Simulation summary

## NiSe<sub>2</sub> (P-3m1)
vdW-DF-cx results
unit-cell volume: 54.69 Å³
number of formula units Z: 1
volume per atom: 18.23 Å³

## InTaO<sub>4</sub> (Cmmm)
r²SCAN results
unit-cell volume (Z = 2): 148.3 Å³

## full-Heusler MnCo<sub>2</sub>Si
AM05 results
unit-cell volume: 171.0 Å³
number of formula units Z: 4

## CSe<sub>2</sub> (Pnma)
rev-vdW-DF2 results
unit-cell volume: 342.7 Å³
number of atoms in the cell: 12
volume per atom: 28.56 Å³

## ordered Cd<sub>0.4</sub>Zn<sub>0.6</sub>S<sub>0.4</sub>Te<sub>0.6</sub> (Cm)
r²SCAN results
unit-cell volume: 545.5 Å³
number of atoms in the cell: 20

## MgCdSn<sub>2</sub>As<sub>4</sub> (I-4)
HSEsol results
unit-cell volume: 435.7 Å³
number of formula units Z: 2
volume per atom: 27.23 Å³

## ordered Na<sub>0.5</sub>Cs<sub>0.5</sub>SrCl<sub>3</sub> (R3)
GGA-PBEsol results
unit-cell volume (hexagonal axes, 30 atoms): 965.1 Å³
volume per atom: 32.17 Å³

## TiTaNbIr (F-43m)
PET-MAD-S 1.6 (machine-learned potential) results
unit-cell volume (16 atoms): 260.8 Å³

## 1T-TiTe2 (P-3m1)
LDA results
unit-cell volume: 73.89 Å³
number of atoms in the cell: 3

## MoCu<sub>3</sub>RuNi<sub>3</sub> (Aem2)
r²SCAN results
unit-cell volume (32 atoms): 383.2 Å³

## Hf<sub>2</sub>SnS<sub>4</sub>Se<sub>2</sub> (Cm)
rVV10 results
unit-cell volume (Z = 2): 438.3 Å³

## Hf<sub>2</sub>In (P6<sub>3</sub>/mmc)
PET-OMAD-S (machine-learned potential) results
unit-cell volume (Z = 2): 126.4 Å³